Computed values

ZrW2(110) (Fd-3m) deposited on Si3Ge(112) (P-4m2) [diamond structure (110)]; r2SCAN+rVV10 (remark: this method failed a lab check: work of separation); W_sep: 4.67 J m-2
BiVO4(110) (C2/c) deposited on K2S3(110) (Cmc2_1), fit 2; r2SCAN+rVV10; W_sep: 0.465 J m-2; minimum interfacial distance: 2.61 Å; dipole potential step across the interface: 0.112 eV
CaF2(111) (Fm-3m) deposited on Si2N2O(010) (Cmc2_1); r2SCAN+rVV10; W_sep: 1.35 J m-2; minimum interfacial distance: 1.67 Å; dipole potential step across the interface: -1.98 eV
Ti(0001) (P6_3/mmc) deposited on NbSi2(10-11) (P6_222); r2SCAN+rVV10; W_sep: 4.34 J m-2; minimum interfacial distance: 2.41 Å; work function of Ti minus that of NbSi2: -0.402 eV
TiAlN2(001) (P4/mmm) [rock salt (100)] deposited on Y2SiO5(10-1) (C2/c); r2SCAN+rVV10 (remark: this method failed a lab check: work of separation); W_sep: 1.52 J m-2
P-3m1 CaMg2Bi2(10-11) on I41/a BaWO4(101), fit 2; r2SCAN+rVV10; W_sep: 0.601 J m-2; minimum interfacial distance: 1.98 Å; dipole potential step across the interface: 2.06 eV
La(111) (Fm-3m) deposited on MgAu(110) (Pm-3m); r2SCAN+rVV10; W_sep: 2.12 J m-2; minimum interfacial distance: 3.08 Å; work function of La minus that of MgAu: -0.785 eV
Fm-3m MgS(100) on Pbca ZnAs(100); r2SCAN+rVV10; W_sep: 0.462 J m-2; minimum interfacial distance: 2.45 Å; dipole potential step across the interface: -0.800 eV
Pm-3m YMg(100) on Fm-3m ZrB12(100); r2SCAN+rVV10; W_sep: 3.88 J m-2; minimum interfacial distance: 2.29 Å; work function of YMg minus that of ZrB12: -1.83 eV
YB2(11-20) (P6/mmm) deposited on MgAl2O4(110) (Fd-3m); r2SCAN+rVV10 (remark: this method failed a lab check: work of separation); W_sep: 2.05 J m-2
Ni3S2(10-11) (R32) deposited on HfTe2(0001) (P-3m1); r2SCAN+rVV10; W_sep: 0.495 J m-2; minimum interfacial distance: 2.63 Å; work function of Ni3S2 minus that of HfTe2: -0.176 eV
OsAs2(010) (Pnnm) deposited on ZnO(10-10) (P6_3mc); r2SCAN+rVV10; W_sep: 1.10 J m-2; minimum interfacial distance: 1.85 Å; dipole potential step across the interface: 0.273 eV
TiAlN2(001) (P4/mmm) [rock salt (100)] deposited on MoSe2(0001) (P6_3/mmc); r2SCAN+rVV10 (remark: this method failed a lab check: work of separation); W_sep: 1.16 J m-2
TiAl3(101) (I4/mmm) deposited on ZnSb2O6(100) (P4_2/mnm); r2SCAN+rVV10 (remark: this method failed a lab check: work of separation); W_sep: 3.93 J m-2
Pt2B(0001) (P6_3/mmc) deposited on Mg4Nb2O9(0001) (P-3c1); r2SCAN+rVV10 (remark: this method failed a lab check: work of separation); W_sep: 0.96 J m-2
BeTe(110) (F-43m) deposited on AlGaAs2(100) (P-4m2) [zincblende (110)], fit 3; r2SCAN+rVV10; W_sep: 0.56 J m-2; minimum distance across the interface: 2.25 Å; potential energy step across the interfacial dipole layer: -0.12 eV
InGaAs2(100) (P-4m2) [zincblende (110)] deposited on RbTbSe2(10-14) (R-3m); r2SCAN+rVV10; W_sep: 0.57 J m-2; minimum interfacial distance: 2.76 Å; dipole potential step across the interface: 1.02 eV
HfO2(001) (P4_2/nmc) deposited on CsPbF3(100) (Pm-3m); r2SCAN+rVV10; W_sep: 0.97 J m-2; minimum interfacial distance: 2.15 Å; dipole potential step across the interface: 4.08 eV
Rb2P3(111) (Fmmm) deposited on GeTe(11-20) (R3m); r2SCAN+rVV10; W_sep: 0.46 J m-2; minimum interfacial distance: 2.57 Å; dipole potential step across the interface: -2.09 eV
Si3N4(10-10) (P31c) deposited on Sr2B2O5(001) (P2_1/c); r2SCAN+rVV10; W_sep: 2.38 J m-2; minimum interfacial distance: 1.64 Å; dipole potential step across the interface: 0.812 eV
SrHfO3(001) (Pnma) deposited on Ge(110) (Fd-3m), fit 2; r2SCAN+rVV10; W_sep: 1.33 J m-2; minimum interfacial distance: 1.91 Å; dipole potential step across the interface: -1.78 eV
CaNb2O4(100) (Pbcm) deposited on CdS(100) (F-43m); r2SCAN+rVV10; W_sep: 1.32 J m-2; minimum interfacial distance: 2.44 Å; dipole potential step across the interface: -1.91 eV
P63/mmc Ru(10-10) on P6/mmm YSi2(10-11), fit 2; r2SCAN+rVV10; W_sep: 4.14 J m-2; minimum interfacial distance: 2.35 Å; work function of Ru minus that of YSi2: 0.711 eV
Pr(0001) (P6_3/mmc) deposited on Ta2AlC(0001) (P6_3/mmc); r2SCAN+rVV10; W_sep: 3.07 J m-2; minimum interfacial distance: 3.02 Å; work function of Pr minus that of Ta2AlC: -1.78 eV